Computed values

At the r2SCAN level, Mg5RhAu4 (P4/mmm) shows a shear modulus of 37.9 GPa, a Young's modulus of 101 GPa, a Poisson ratio of 0.33, a density of 9.96 g/cm³, a hydrostatic bulk modulus of 98.7 GPa and a universal anisotropy index of 2.0.
At the HSE06 level, Na2PdSe2 (Immm) shows a computed least direct gap of 1.84 eV and a computed band gap with spin-orbit coupling of 1.06 eV.